rVV10 predicts that Nb substituting for Hf in ScHfTe4 in P2/m (1 in 4) has a D(E) averaged from about 0.4 eV below to about 0.4 eV above E$_{F}$ of 0.388 states/eV per atom.